DFT results

* La₄Se₃SCl₄ [Pm], +2.4% biaxial strain in the (001) plane: PET-OMat-S (machine-learned potential) energy relative to the unstrained cell 8.361 meV/atom, mean in-plane stress, positive in tension 2.122 GPa
* In2Al2SbAs3 [P-4m2], +0.75% uniaxial strain along [001]: DFT-PBEsol energy relative to the unstrained cell 0.236 meV/atom, uniaxial stress, positive in tension 0.381 GPa
* HgZn₃Se₂Te₂ [P3m1], +3% uniaxial strain along [11-20]: SevenNet-0+D3(BJ) (machine-learned potential) energy relative to the unstrained cell 2.365 meV/atom, uniaxial stress, positive in tension 0.945 GPa
* Fe₂Co₃Cu₃ [P4̄m2], -1% uniaxial strain along [110]: PET-OMat-S (machine-learned potential) energy relative to the unstrained cell 0.705 meV/atom, uniaxial stress, positive in tension -1.996 GPa